DFT results

silver tantalum vanadium oxide (AgTa3V2O13) [R-3c] / DFT (PBEsol) / net magnetic moment μ: 0.00 μB per atom
Co-Rh-Al compound Co3Rh3Al2 [P4/mmm] / DFT (r2SCAN) (remark: the magnetic order is undecided) / net magnetic moment μ: 0.84 μB per atom